First-principles data

When holes in RbErO2 in R-3m is calculated with HSE06 hybrid DFT, the Seebeck coefficient at 600 K (doping 1e+18 per cm³) is 840 μV/K, the Seebeck coefficient at 600 K (doping 1e+19 per cm³) is 642 μV/K, the Seebeck coefficient at 600 K (doping 1e+20 per cm³) is 444 μV/K and the Seebeck coefficient at 600 K (doping 1e+21 per cm³) is 249 μV/K.
When ErPtAs in P63/mmc is calculated with r2SCAN meta-GGA, the mean Bader charge (Er) is 1.79 e, the mean Bader charge (Pt) is -1.16 e and the mean Bader charge (As) is -0.63 e.